DFT results

When Fe2NiGa inverse Heusler alloy (double counting: fixed, kelvin: 600) is calculated with PBEsol+DMFT at 600 K with a fixed double counting, the spectral weight on magnetic ions normalised to the total at the poorer edge of the DMFT energy gap, assigned 0 if there is no gap or a broad band sets it is 0.0 % and the mean long-time local moment on iron in dynamical mean-field theory is 1.9 μ_B. When BaPbMnO4 in I4mm (double counting: following, kelvin: 600) is calculated with PBEsol+DMFT at 600 K, the spectral weight on magnetic ions normalised to the total at the poorer edge of the DMFT energy gap, assigned 0 if there is no gap or a broad band sets it is 21 %. We ran PBEsol+DMFT at 600 K on NaMnF4 in C2/m (double counting: following, kelvin: 600) and found that its spectral weight on magnetic ions normalised to the total at the poorer edge of the DMFT energy gap, assigned 0 if there is no gap or a broad band sets it is 81 %. We ran PBEsol+DMFT at 600 K on spinel manganese gallium oxide and found that its spectral weight on magnetic ions normalised to the total at the poorer edge of the DMFT energy gap, assigned 0 if there is no gap or a broad band sets it is 0.0 % and its mean long-time local moment on manganese in dynamical mean-field theory is 4.8 μ_B. When NaMn7O12 in Im-3 (double counting: following, kelvin: 600) is calculated with PBEsol+DMFT at 600 K, the spectral weight on magnetic ions normalised to the total at the poorer edge of the DMFT energy gap, assigned 0 if there is no gap or a broad band sets it is 0.0 % and the mean long-time local moment on manganese in dynamical mean-field theory is 3.6 μ_B. We ran PBEsol+DMFT at 1200 K with a fixed double counting on Co8H in P-3m1 (double counting: fixed, kelvin: 1200) and found that its spectral weight on magnetic ions normalised to the total at the poorer edge of the DMFT energy gap, assigned 0 if there is no gap or a broad band sets it is 0.0 %. When Ti4MnSi3 in I4/mcm (double counting: fixed, kelvin: 600) is calculated with PBEsol+DMFT at 600 K with a fixed double counting, the spectral weight on magnetic ions normalised to the total at the poorer edge of the DMFT energy gap, assigned 0 if there is no gap or a broad band sets it is 0.0 %. When Y2Ni17 in R-3m (double counting: fixed, kelvin: 600) is calculated with PBEsol+DMFT at 600 K with a fixed double counting, the spectral weight on magnetic ions normalised to the total at the poorer edge of the DMFT energy gap, assigned 0 if there is no gap or a broad band sets it is 0.0 %. When Rb2NiMnCl6 in P4/mmm (double counting: following, kelvin: 600) is calculated with PBEsol+DMFT at 600 K, the spectral weight on magnetic ions normalised to the total at the poorer edge of the DMFT energy gap, assigned 0 if there is no gap or a broad band sets it is 24 %. When Mn9Be5Si13 in I4mm is calculated with PBEsol+DMFT at 600 K with a fixed double counting, the spectral weight on magnetic ions normalised to the total at the poorer edge of the DMFT energy gap, assigned 0 if there is no gap or a broad band sets it is 0.0 % and the mean long-time local moment on manganese in dynamical mean-field theory is 0.2 μ_B. When BaTi2OTe2 in P4/mmm (double counting: fixed, kelvin: 600) is calculated with PBEsol+DMFT at 600 K with a fixed double counting, the spectral weight on magnetic ions normalised to the total at the poorer edge of the DMFT energy gap, assigned 0 if there is no gap or a broad band sets it is 0.0 %. When NbMnSi in P-62m (j: 0.66, double counting: fixed, kelvin: 600) is calculated with PBEsol+DMFT at 600 K with J = 0.66 eV and a fixed double counting, the spectral weight on magnetic ions normalised to the total at the poorer edge of the DMFT energy gap, assigned 0 if there is no gap or a broad band sets it is 0.0 %. We ran PBEsol+DMFT at 600 K on Ba3Mo2O5N2 in I4/mmm (double counting: following, kelvin: 600) and found that its spectral weight on magnetic ions normalised to the total at the poorer edge of the DMFT energy gap, assigned 0 if there is no gap or a broad band sets it is 0.0 %. We ran PBEsol+DMFT at 600 K on FeB2O4 in P-1 (double counting: following, kelvin: 600) and found that its spectral weight on magnetic ions normalised to the total at the poorer edge of the DMFT energy gap, assigned 0 if there is no gap or a broad band sets it is 95 %. When Ca3Co2Ni7 in R-3m (double counting: fixed, kelvin: 600) is calculated with PBEsol+DMFT at 600 K with a fixed double counting, the spectral weight on magnetic ions normalised to the total at the poorer edge of the DMFT energy gap, assigned 0 if there is no gap or a broad band sets it is 0.0 %. We ran PBEsol+DMFT at 600 K on Cr5O8 in C2/m (double counting: following, kelvin: 600) and found that its spectral weight on magnetic ions normalised to the total at the poorer edge of the DMFT energy gap, assigned 0 if there is no gap or a broad band sets it is 0.0 % and its mean long-time local moment on chromium in dynamical mean-field theory is 2.6 μ_B. When MgFe2O4 in R3m (double counting: following, kelvin: 600) is calculated with PBEsol+DMFT at 600 K, the spectral weight on magnetic ions normalised to the total at the poorer edge of the DMFT energy gap, assigned 0 if there is no gap or a broad band sets it is 40 %. We ran PBEsol+DMFT at 600 K on KFeO2 (potassium monoferrite) in Pna2_1 (double counting: following, kelvin: 600) and found that its spectral weight on magnetic ions normalised to the total at the poorer edge of the DMFT energy gap, assigned 0 if there is no gap or a broad band sets it is 39 %. We ran PBEsol+DMFT at 600 K with a fixed double counting on Mn2ZnPo4 in Fd-3m (double counting: fixed, kelvin: 600) and found that its spectral weight on magnetic ions normalised to the total at the poorer edge of the DMFT energy gap, assigned 0 if there is no gap or a broad band sets it is 0.0 %. We ran PBEsol+DMFT at 600 K on Ca2CoTeO6 in P21/c and found that its spectral weight on magnetic ions normalised to the total at the poorer edge of the DMFT energy gap, assigned 0 if there is no gap or a broad band sets it is 18 % and its mean long-time local moment on cobalt in dynamical mean-field theory is 2.9 μ_B. We ran PBEsol+DMFT at 600 K with a fixed double counting on Heusler Fe2TiSn in Fm-3m (double counting: fixed, kelvin: 600) and found that its spectral weight on magnetic ions normalised to the total at the poorer edge of the DMFT energy gap, assigned 0 if there is no gap or a broad band sets it is 0.0 %. We ran PBEsol+DMFT at 600 K with a fixed double counting on dhcp FeH in P63/mmc (double counting: fixed, kelvin: 600) and found that its spectral weight on magnetic ions normalised to the total at the poorer edge of the DMFT energy gap, assigned 0 if there is no gap or a broad band sets it is 0.0 %. When spinel Li2MnCl4 (double counting: following, kelvin: 600) is calculated with PBEsol+DMFT at 600 K, the spectral weight on magnetic ions normalised to the total at the poorer edge of the DMFT energy gap, assigned 0 if there is no gap or a broad band sets it is 49 % and the mean long-time local moment on manganese in dynamical mean-field theory is 4.8 μ_B. When quadruple perovskite CaCu3V4O12 (double counting: fixed, kelvin: 600) is calculated with PBEsol+DMFT at 600 K with a fixed double counting, the spectral weight on magnetic ions normalised to the total at the poorer edge of the DMFT energy gap, assigned 0 if there is no gap or a broad band sets it is 0.0 %. When Co2Ni in Pnma (u: 4.0, double counting: fixed, kelvin: 600) is calculated with PBEsol+DMFT at 600 K with U = 4 eV and a fixed double counting, the spectral weight on magnetic ions normalised to the total at the poorer edge of the DMFT energy gap, assigned 0 if there is no gap or a broad band sets it is 0.0 %. When K2Mn2O3 in P21/c is calculated with PBEsol+DMFT at 600 K, the spectral weight on magnetic ions normalised to the total at the poorer edge of the DMFT energy gap, assigned 0 if there is no gap or a broad band sets it is 0.0 %. We ran PBEsol+DMFT at 600 K on CaMn4Fe3O12 in Im-3 (double counting: following, kelvin: 600) and found that its spectral weight on magnetic ions normalised to the total at the poorer edge of the DMFT energy gap, assigned 0 if there is no gap or a broad band sets it is 0.0 %. When Mn3Ir3Ge2B in P-62m (double counting: fixed, kelvin: 600) is calculated with PBEsol+DMFT at 600 K with a fixed double counting, the spectral weight on magnetic ions normalised to the total at the poorer edge of the DMFT energy gap, assigned 0 if there is no gap or a broad band sets it is 0.0 %. When Sc2Fe3Co in R-3m (double counting: fixed, kelvin: 600) is calculated with PBEsol+DMFT at 600 K with a fixed double counting, the spectral weight on magnetic ions normalised to the total at the poorer edge of the DMFT energy gap, assigned 0 if there is no gap or a broad band sets it is 0.0 %. When Y2Co12Ni5 in R3m (double counting: fixed, kelvin: 600) is calculated with PBEsol+DMFT at 600 K with a fixed double counting, the spectral weight on magnetic ions normalised to the total at the poorer edge of the DMFT energy gap, assigned 0 if there is no gap or a broad band sets it is 0.0 %. We ran PBEsol+DMFT at 600 K with U = 4 eV on MnNbBr6 in C2 (u: 4.0, double counting: following, kelvin: 600) and found that its spectral weight on magnetic ions normalised to the total at the poorer edge of the DMFT energy gap, assigned 0 if there is no gap or a broad band sets it is 0.0 %. We ran PBEsol+DMFT at 600 K with a fixed double counting on tetragonal triiron boride in I-4 (double counting: fixed, kelvin: 600) and found that its spectral weight on magnetic ions normalised to the total at the poorer edge of the DMFT energy gap, assigned 0 if there is no gap or a broad band sets it is 0.0 %.